First-principles data

- InGaTe2 (space group I4/mcm), at 4 GPa, started as P4/ncc: SevenNet-l3i5 (machine-learned potential) enthalpy relative to the I222 phase -49.27 meV/atom